Computed values

| Formula | Space group | Case | Functional | Remark | Result | experiment |
|---|---|---|---|---|---|---|
| KOsH2Br8 | P-1, no. 2 | - | r2SCAN+rVV10 | - | energy above the convex hull 21 meV per atom; cohesive energy E_c 2.69 eV per atom; density 4.16 g/cm^3; E_form (SOC) -0.520 eV per atom | - |
| LaPSe | Pnma | - | HSE06 | - | computed minimum direct band gap 1.25 eV; computed band gap including spin-orbit coupling 0.94 eV | - |
| Ti6AgSe8 | R-3 | - | r2SCAN | - | atomic volume 22.0 Å^3/atom | - |
| Cs2SbOF5 | I4mm | (100) surface, 9.5 Å film | r2SCAN+D3(BJ) | - | surface ionization potential (IP) 6.31 eV | - |
| LiMnAs | P4/nmm, no. 129 | - | r2SCAN shifted to the HSE06 gap | - | index of refraction at 589 nm for light polarized perpendicular to the c-axis 3.62; n (E ∥ c, λ = 589 nm) 3.23 | - |
| Pd3(AsO4)2 | P-1, no. 2 | (11-1) slab, outermost layer O, subsurface O and As | r2SCAN | - | specific surface energy 0.66 J m⁻² | - |
| A15 Mo3Ge | - | - | r2SCAN+DMFT at 600 K with a fixed double counting, paramagnetic | - | DMFT spectral gap in the paramagnetic state 0.0 eV; DMFT mass renormalization 1.10; DMFT electronic specific heat coefficient per formula unit 5.1 mJ/(mol K²); instantaneous local moment from dynamical mean-field theory 1.738 μ_B | band gap 0 eV (A15, a metal, no gap) |
| Zn3S2Se | I-4m2, no. 119 | (100) in-plane biaxial strain of -1.5% | BLYP+D3(BJ) | - | strain energy E_s 3.917 meV per atom; direction-averaged in-plane stress σ_ip (positive for tension) -1.850 GPa | - |
| SbO(SO4) | P-1, no. 2 | - | r2SCAN shifted to the HSE06 gap | - | direct absorption edge (α = 1 μm⁻¹) 3.19 eV; computed absorption threshold measured from the band-gap energy 0.09 eV; direct absorption edge (α = 10 μm⁻¹) 3.31 eV; direct optical absorption coefficient α at λ = 589 nm 0.00 per μm; ideal solar cell efficiency η (thickness L = 0.5 μm, direct absorption) 2.8 % | - |
| CaCdSn | P-62m, no. 189 | conduction-band electrons | HSE06 + SOC | - | (PF/τ)_max (300 K) 21 ×10¹⁰ W/(m K² s); (PF/τ)_max (600 K) 45 ×10¹⁰ W/(m K² s); (PF/τ)_max (900 K) 68 ×10¹⁰ W/(m K² s) | - |
| Y3In2Al4 | C2/m, no. 12 | - | r2SCAN | - | L* 78; color coordinate a* -1; b* -2; C* 3 | - |
| CuBe18BSe20 | I-42m, no. 121 | - | HSE06 | - | net magnetization 0.00 Bohr magnetons per atom | - |
| InCuHfSe3 | Cmcm, no. 63 | - | PBEsol | - | atomic volume 21.9 Å^3/atom | - |
| NH4B3O5 | C2/c, no. 15 | - | r2SCAN | - | computed minimum direct band gap 6.45 eV | - |
| Rb2Pt(IO3)6 | R-3, no. 148 | - | r2SCAN | - | average vibrational frequency of the rubidium atoms 85 cm^-1; average vibrational frequency of the platinum atoms 194 cm^-1; average vibrational frequency of the iodine atoms 189 cm^-1; average vibrational frequency of the oxygen atoms 413 cm^-1 | - |
| SrAg0.25Cu0.75As | P63/mmc | random alloy | r2SCAN | - | average Ag–As nearest-neighbor distance 2.60 angstrom; average Cu–As nearest-neighbor distance 2.46 angstrom | - |
| SrMo2O2(P2O7)2 | P2_1/c, no. 14 | - | HSE06 | - | computed band gap 3.22 eV | - |
| C3H8NaO6P | P2_1/c, no. 14 | - | r2SCAN+rVV10 | - | ratio of bulk modulus to shear modulus 1.84; longitudinal wave velocity 4.65 km s⁻¹; shear-wave speed c_s 2.61 km s⁻¹; Debye-averaged speed of sound 2.90 km s⁻¹; Debye temp. 414 K; minimum lattice thermal conductivity 1.3 W m-1 K-1 | - |
| KYIn2Cl6 | R3, no. 146 | - | r2SCAN | - | enthalpy of formation -1.90 eV per atom | - |
| MnNiPdAl | F-43m, no. 216 | - | r2SCAN | elastically unstable | density 7.69 g/cm^3 | - |
| BaAg10In2 | Fmmm | - | r2SCAN | - | atomic volume 20.6 Å^3/atom | - |
| Pm-3m MgPd(111) on P-6m2 InSe(0001) | - | - | r2SCAN+rVV10 with HSE06 band edges | this method failed a lab check: a barrier's change between two metals on one substrate | electron Schottky barrier -0.11 eV; hole Schottky barrier 1.21 eV | - |
| InSiS3 | P-31m, no. 162 | - | r2SCAN+rVV10 | - | shear modulus μ 20.0 GPa; Young's modulus 50.6 GPa; ν 0.27; density 3.63 g/cm^3; hydrostatic bulk modulus 26.8 GPa; universal anisotropy 6.5 | - |
| Pd7Zn | I4/mmm | - | r2SCAN | - | Pd 4d electron count per atom (filled states) 9.3; Pd 4d-band center vs. E_F (occupied states) -2.55 eV; Zn 3d electron count per atom (filled states) 10; Zn 3d-band center vs. E_F (occupied states) -6.94 eV | - |
| BaPtCuIn5 | Imm2, no. 44 | - | r2SCAN | - | reflectance at a wavelength of 450 nm 61 %; reflectance at a wavelength of 550 nm 67 %; reflectance at a wavelength of 633 nm 67 %; reflectance at a wavelength of 650 nm 67 % | - |
| Fe2SnI8 | C2/m, no. 12 | - | r2SCAN+U+rVV10 | - | energy above the convex hull 116 meV per atom; density 4.59 g/cm^3; E_form (SOC) -0.292 eV per atom | - |
| YScInN3 | Imm2, no. 44 | - | PET-OMat-S (machine-learned potential) | - | incompressibility 161 GPa | - |
| Y3ZrIr4 | P4/mmm, no. 123 | - | r2SCAN | - | atomic volume 19.5 Å^3/atom | - |
| BaLa2MnS5 | I4/mcm | (102) surface, ending in La over S, from the bulk band edges | HSE06 | - | surface ionization potential (IP) 5.33 eV | - |
| Rb2CuScBr6 | Fm-3m, no. 225 | - | HSE06 | - | computed band gap 3.50 eV | - |
| RbK2OF | P2_1/m, no. 11 | - | HSE06 | - | computed minimum direct band gap 2.61 eV; computed band gap including spin-orbit coupling 2.61 eV | - |
| LaCrS3 | Pnma, no. 62 | - | r2SCAN | - | 44 component of the elastic stiffness tensor in Voigt notation 55.9 GPa; 55 component of the elastic stiffness tensor in Voigt notation 50.3 GPa; 66 component of the elastic stiffness tensor in Voigt notation 65.9 GPa | - |